Simulation summary

Calculations on p-type carriers in AgBiZnO4 in #74 with r2SCAN + SOC (remark: The undoped crystal's own electrons and holes change the coefficient by 10 μV/K or more up to 10²¹ per cm³ at 300 K, up to 10²¹ at 600 K and up to 10²¹ at 900 K, and the second set's often at heavier doping and lower temperature too. Those values, of which some even have their sign reversed, hang on the overlap, and on giving electrons and holes the same relaxation time. r2SCAN can close a real gap. HSE06 gives these bands a gap of 0.37 eV; The holes are so heavy that they may hop rather than move in bands, which the calculation assumes) yield a Seebeck coefficient at 300 K (doping 1e+18 per cm³) of -32 μV/K, a Seebeck coefficient at 300 K (doping 1e+19 per cm³) of -30 μV/K, a Seebeck coefficient at 300 K (doping 1e+20 per cm³) of -11 μV/K and a Seebeck coefficient at 300 K (doping 1e+21 per cm³) of 83 μV/K. Calculations on Li3Cu3As2S8 in P-4 with r2SCAN meta-GGA yield a net moment of 0.00 μB per atom. Calculations on AgCuAsO4 in #82 with GGA-PBEsol yield a net moment of 0.13 μB per atom. With rSCAN, we obtain for RbKCd2As2 in #164 a calculated smallest direct gap of 0.145 eV. Calculations on CsC4O2N2H3S in C2/m with r2SCAN meta-GGA yield a bulk over shear modulus of 2.05, a longitudinal sound speed of 3.13 km/s, a transverse sound speed of 1.70 km/s, a mean sound speed of 1.90 km/s, a Debye temperature of 234 K and a minimum lattice thermal conductivity of 0.62 W/(m K). Calculations on K3GdNb2O8 in #164 with r2SCAN meta-GGA yield an energy above hull of 31 meV/atom, a cohesive energy of 5.82 eV/atom and a density of 3.92 g/cm³. With HSE06 hybrid DFT, we obtain for PtNiGe2Si2 in #166 a lowest optical phonon at the zone centre (negative if imaginary) of 57.43 cm⁻¹. With GGA-PBEsol, we obtain for In4GaP2Sb3 in R3m an elastic constant C44 of 21.91 GPa, a Poisson's ratio (Hill average) of 0.295, a Vickers hardness (empirical estimate) of 3.693 GPa, a longitudinal speed of sound in a polycrystal of 3.955 km/s, a transverse speed of sound in a polycrystal of 2.133 km/s and an elastic Debye temperature of 229.3 K. Calculations on MgZnSnO4 in #74 with r2SCAN meta-GGA yield a strongest infrared line of 421 cm-1, a strongest infrared line's intensity of 1206 km/mol, a total infrared intensity of 4104 km/mol and a highest polar longitudinal frequency of 695 cm-1. With r2SCAN meta-GGA, we obtain for AuBe5-type HfNi5 an energy of formation of -0.32 eV per atom. With r2SCAN+rVV10, we obtain for LiTlCl4 in #112 an energy of formation of -1.28 eV per atom. Calculations on C4S6 in #14 with r2SCAN+D3(BJ) (remark: doubtful: it includes the strain energy of another functional's geometry) yield an energy of formation of 0.22 eV per atom. Calculations on LiMgAlF6 in P321 (at 600 K) with r2SCAN meta-GGA yield a frequency below which heat is carried (50%) of 80 cm-1 and a frequency below which heat is carried (90%) of 212 cm-1. With DFT-LDA, we obtain for a (100)-oriented film of PdZrSb2 (around 8 Å in thickness, indices relative to the ordered structure's axes, outermost Sb exchanged for Sn) a work function of 4.24 eV. With r2SCAN meta-GGA, we obtain for the Si 2p XPS peak of La10Si8O3 in #191 (reference: silicon, in space group 227) a binding energy from the Fermi level of 98.33 eV, a binding energy shift of -0.46 eV, an initial state part of the shift of -0.05 eV and a screening part of the shift of -0.42 eV. With r2SCAN+U+rVV10, we obtain for CrVI6 in #15 a net moment of 0.62 μB per atom. With r2SCAN meta-GGA, we obtain for Cr4MnGa in #12 a mean Bader charge (Cr) of 0.13 e, a mean Bader charge (Mn) of 0.03 e and a mean Bader charge (Ga) of -0.53 e. Calculations on Cs2K2TiO4 in #121 with HSE06 hybrid DFT yield a calculated least direct gap of 4.27 eV and a calculated band gap with spin-orbit coupling of 4.27 eV. Calculations on EuGa2Sb2O7 in R32 with HSE06 hybrid DFT yield a calculated least direct gap of 1.43 eV. Calculations on Mn2AlO6 in P-31m with r2SCAN meta-GGA yield a mean spins with what they induce (Mn) of 2.49 μB. With r2SCAN meta-GGA, we obtain for Y5ZrPt6 in #71 a field gradient Vzz (Zr) of -0.76 ×10²¹ V/m², a field gradient's asymmetry (Zr) of 0.68, a quadrupole coupling size (Zr) of 3.24 MHz and a highest NQR line (Zr) of 0.904 MHz. Calculations on Na4Pm3ErS8 in #166 with r2SCAN meta-GGA yield an electron density of states mass of 0.69 m_e, an effective density of conduction states at 300 K of 1.4e+19 per cm³, a distance to the next conduction band of 0.05 eV, a hole mass of 1.3 m_e, a hole density of states mass of 3.2 m_e and an effective density of valence states at 300 K of 1.4e+20 per cm³. With r2SCAN+rVV10, we obtain for Y4CSb2 in #139 a net moment of 0.15 μB per atom. With r2SCAN + SOC, we obtain for p-type carriers in half-Heusler ScPtBi (remark: The undoped crystal's own electrons and holes change the coefficient by 10 μV/K or more up to 10¹⁹ per cm³ at 300 K, up to 10²⁰ at 600 K and up to 10²⁰ at 900 K, and the second set's often at heavier doping and lower temperature too. Those values, of which some even have their sign reversed, hang on the gap, and on giving electrons and holes the same relaxation time. HSE06 gives these bands no gap) a highest power factor over relaxation time (300 K) of 4.0 ×10¹⁰ W/(m K² s), a highest power factor over relaxation time (600 K) of 11 ×10¹⁰ W/(m K² s) and a highest power factor over relaxation time (900 K) of 24 ×10¹⁰ W/(m K² s).